formula  symmetry  theory  remark  result
In₆Ge₂IrO₈  Fm3̄m, cubic  DFT-r2SCAN  -  total spin moment 0.65 μB/formula unit
AgBiOS  Pmn21  DFT-HSE06  -  magnetic moment 0.00 μB per formula unit
Rb₄SiCl₃  I4̄3m, cubic  DFT-r2SCAN  -  magnetic moment per formula unit 0.00 μB
RhGaF₆  P2₁/c, monoclinic  DFT-r2SCAN  -  net magnetic moment 0.00 μB per formula unit
Mn₃V₂Nb  P4/mmm, tetragonal  DFT-r2SCAN  -  total magnetic moment 0.00 μB/formula unit
MnCdSrF₆  P4₂nm, tetragonal  r²SCAN+U  -  net magnetic moment 5.00 μB per formula unit
Ni₄Pt₃  C2/m, monoclinic  DFT-r2SCAN  another spin order may be lower  total magnetic moment 4.42 μB/formula unit
ThPd2  I4/mmm  DFT-r2SCAN  -  magnetic moment 0.00 μB/formula unit
AlZn₂Zr₂  I4/mmm, tetragonal  DFT-r2SCAN  -  magnetic moment 0.00 μB/formula unit
Ga₂Sr₃  C2/m, monoclinic  r²SCAN+rVV10  -  total magnetic moment per formula unit 0.00 μB
Ga₂O₃ (gallium(III) oxide)  Pnma, orthorhombic  r²SCAN+rVV10  -  magnetic moment 0.00 μB/formula unit
Bi₂Na₅Rb  Immm, orthorhombic  r²SCAN+rVV10  -  total spin moment per formula unit 0.00 μB
InNi₃Co₂  P4mm, tetragonal  DFT-r2SCAN  -  magnetic moment per formula unit 4.67 μB
TiK₂S₃  C2/c, monoclinic  r²SCAN+rVV10  -  magnetic moment per formula unit 0.00 μB
Au₂CuLa₄As₈  P1, triclinic  DFT-r2SCAN  -  magnetic moment 0.00 μB/formula unit
CrSc₃Na₄O₈  R3̄m, rhombohedral  r²SCAN+U  -  magnetic moment 0.00 μB/formula unit
inverse Heusler AlNiFe₂  -  DFT-PBE  -  total magnetic moment 4.81 μB per formula unit
rocksalt cerium monotelluride  -  DFT-r2SCAN  -  total spin moment 1.13 μB per formula unit
Cs₂WO₄ (cesium tungstate)  R3m, rhombohedral  DFT-r2SCAN  -  total spin moment 0.00 μB per formula unit
K₂F  P3̄m1, trigonal  DFT-r2SCAN  -  total magnetic moment 0.00 μB per formula unit
GaRhCoMn  F4̄3m, cubic  DFT-r2SCAN  -  total magnetic moment per formula unit 0.00 μ_B
RaGe₄O₉  P6̄c2, hexagonal  DFT-HSE06  -  magnetic moment per formula unit 0.00 μB
AgNi  P6̄m2, hexagonal  DFT (LDA)  doubtful  magnetic moment per formula unit 0.18 μB
Ru₅V₄Mg  P4/mmm, tetragonal  DFT-r2SCAN  the magnetic order is undecided  magnetic moment 1.47 μB/formula unit
Mo₅Ta₃  P4/mmm, tetragonal  DFT-r2SCAN  -  total magnetic moment per formula unit 0.00 μB
Ag₃Co  Pmm2, orthorhombic  DFT-PBE  another spin order may be lower  total magnetic moment 1.74 μB/formula unit
CoRh2Au  I-4m2  DFT-HSE06  another spin order may be lower  magnetic moment per formula unit 4.50 μB
Na3CaCoFe3O8  P1  DFT-r2SCAN  -  net moment 2.00 μB/formula unit
V₂In₂Te₅  P3m1, trigonal  r²SCAN+rVV10  -  net magnetic moment 0.04 μB per formula unit
InSr₄Si  C2/c, monoclinic  DFT-r2SCAN  -  total magnetic moment 0.19 μB per formula unit
Co₂Lu₂BaO₇  C2/m, monoclinic  PBE+U  another spin order may be lower  total spin moment 4.00 μB/formula unit
tau-manganese aluminum  P4/mmm, tetragonal  r²SCAN+rVV10  other calculations of this phase find no net moment  total magnetic moment per formula unit 2.68 μ_B